| Crystal | Symmetry | Theory | Mean static permittivity | Mean polar phonon [meV] | Mean phonon [meV] |
|---|---|---|---|---|---|
| Sr3SiO | Pnma | r²SCAN | 26.0 | 33 | 21 |